Computed values

r2SCAN meta-GGA run on Ru-Ga compound RuGa (C2/m, no. 12) finished: colour CIELAB (L*) = 82, colour CIELAB (a*) = 2, colour CIELAB (b*) = -1, colour CIELAB (C*) = 2
r2SCAN meta-GGA run on CeCd3P3 (cerium cadmium phosphide) (P63/mmc, no. 194) finished: energy above hull = 0.0 meV/atom, cohesive energy = 3.13 eV/atom, density = 5.62 g/cm³